Within r²SCAN+U, Mn9(PO4)8 in P-1 is found to have a depth of the opposite-spin VBM below the overall VBM of 0.50 eV and an energy separation between the spin-up and spin-down conduction band minima of 0.64 eV.
triclinic Co8 Li1 O16 in P1 was studied in r²SCAN+U, where its depth of the opposite-spin VBM below the overall VBM equals 0.08 eV and its energy separation between the spin-up and spin-down conduction band minima equals 0.09 eV.
Within r²SCAN+U, MgNiTiO(PO4)2 in Pnma is found to have a depth of the opposite-spin VBM below the overall VBM of 0.20 eV and an energy separation between the spin-up and spin-down conduction band minima of 0.02 eV.
Np3Se5 in Pnma was studied in r2SCAN meta-GGA, where its depth of the opposite-spin VBM below the overall VBM equals 0.52 eV and its energy separation between the spin-up and spin-down conduction band minima equals 0.77 eV.
triclinic C<sub>6</sub>H<sub>24</sub>Ba<sub>2</sub>N<sub>2</sub>NiO<sub>24</sub> in P-1 was studied in r²SCAN+U+rVV10, where its depth of the opposite-spin VBM below the overall VBM equals 0.56 eV and its energy separation between the spin-up and spin-down conduction band minima equals 0.00 eV.
triclinic As1 F12 Na6 in P-1 was studied in r2SCAN meta-GGA, where its depth of the opposite-spin VBM below the overall VBM equals 0.04 eV and its energy separation between the spin-up and spin-down conduction band minima equals 3.53 eV.
Within r2SCAN meta-GGA, orthorhombic Ba1 Cr1 Cu1 S3 in Cmcm is found to have a depth of the opposite-spin VBM below the overall VBM of 0.04 eV and an energy separation between the spin-up and spin-down conduction band minima of 0.81 eV.
h-MnScO<sub>3</sub> was studied in r²SCAN+U, where its depth of the opposite-spin VBM below the overall VBM equals 0.52 eV and its energy separation between the spin-up and spin-down conduction band minima equals 0.59 eV.
Within r2SCAN meta-GGA, trigonal Ca1 Cl2 Eu1 H2 O2 in P3m1 is found to have a depth of the opposite-spin VBM below the overall VBM of 4.95 eV and an energy separation between the spin-up and spin-down conduction band minima of 0.16 eV.
triclinic C<sub>26</sub>H<sub>20</sub>MnN<sub>10</sub>O<sub>4</sub>S<sub>2</sub> in P-1 was studied in r²SCAN+rVV10, where its depth of the opposite-spin VBM below the overall VBM equals 1.35 eV and its energy separation between the spin-up and spin-down conduction band minima equals 0.01 eV.
monoclinic Ca1 F6 Nb1 in C2/m was studied in r2SCAN meta-GGA, where its depth of the opposite-spin VBM below the overall VBM equals 5.49 eV and its energy separation between the spin-up and spin-down conduction band minima equals 0.45 eV.
trigonal Cs1 F6 K1 W1 in P-31c was studied in r²SCAN+U, where its depth of the opposite-spin VBM below the overall VBM equals 3.78 eV and its energy separation between the spin-up and spin-down conduction band minima equals 0.95 eV.
triclinic Ba2 Mg1 Mo4 O28 P8 in P1 was studied in r²SCAN+U, where its depth of the opposite-spin VBM below the overall VBM equals 0.27 eV and its energy separation between the spin-up and spin-down conduction band minima equals 0.16 eV.
orthorhombic Cl4 Eu1 La3 O4 in Pmm2 was studied in r2SCAN meta-GGA, where its depth of the opposite-spin VBM below the overall VBM equals 0.34 eV and its energy separation between the spin-up and spin-down conduction band minima equals 3.76 eV.
Within r²SCAN+U, InCrSbO6 in P42nm is found to have a depth of the opposite-spin VBM below the overall VBM of 0.25 eV and an energy separation between the spin-up and spin-down conduction band minima of 1.88 eV.
K2(AsF6)F2 in C2/m was studied in r2SCAN meta-GGA, where its depth of the opposite-spin VBM below the overall VBM equals 0.48 eV and its energy separation between the spin-up and spin-down conduction band minima equals 2.98 eV.
Within r²SCAN+rVV10, orthorhombic S3 Sb1 V1 in Pnma is found to have a depth of the opposite-spin VBM below the overall VBM of 0.75 eV and an energy separation between the spin-up and spin-down conduction band minima of 0.15 eV.
V2(PO4)3 in P-1 was studied in r²SCAN+U, where its depth of the opposite-spin VBM below the overall VBM equals 1.02 eV and its energy separation between the spin-up and spin-down conduction band minima equals 0.09 eV.
Within r²SCAN+rVV10, monoclinic C<sub>6</sub>H<sub>6</sub>Br<sub>2</sub>Cl<sub>2</sub>CuN<sub>4</sub> in P2<sub>1</sub>/c is found to have a depth of the opposite-spin VBM below the overall VBM of 0.18 eV and an energy separation between the spin-up and spin-down conduction band minima of 2.76 eV.
Within r²SCAN+U, orthorhombic Cs2 F6 Li1 W1 in Pmmn is found to have a depth of the opposite-spin VBM below the overall VBM of 3.66 eV and an energy separation between the spin-up and spin-down conduction band minima of 0.47 eV.
cubic B3 H12 U1 in Fm-3c was studied in r2SCAN meta-GGA, where its depth of the opposite-spin VBM below the overall VBM equals 3.99 eV and its energy separation between the spin-up and spin-down conduction band minima equals 0.49 eV.
RbEu3F10 in Fm-3m was studied in r2SCAN meta-GGA, where its depth of the opposite-spin VBM below the overall VBM equals 1.27 eV and its energy separation between the spin-up and spin-down conduction band minima equals 3.76 eV.
Within r²SCAN+rVV10, CsTlNbBr6 in C2/c is found to have a depth of the opposite-spin VBM below the overall VBM of 1.54 eV and an energy separation between the spin-up and spin-down conduction band minima of 0.47 eV.
Within r²SCAN+rVV10, tetragonal Pa2 S5 Tl1 in I4/mcm is found to have a depth of the opposite-spin VBM below the overall VBM of 0.63 eV and an energy separation between the spin-up and spin-down conduction band minima of 0.05 eV.